At the an optimally tuned hybrid (PBE-based) level, Al39AsP40 (Cm) shows a tuned percentage of short-range HF exchange of 26.2 % and a spread Ω of the Wannier function used in the optimal tuning of 3.21 Å².

According to an optimally tuned hybrid (PBE-based), YPtSb (F-43m) has a tuned percentage of short-range HF exchange of 17.4 % and a spread Ω of the Wannier function used in the optimal tuning of 4.85 Å².